According to r2SCAN+rVV10 with the gap of HSE06, with independent particles, AgBi4Cu3O4S4 in P-42m, tetragonal has a film's extinction coefficient k at 248 nm of 1.64 and a film's refractive index n at 248 nm of 2.99.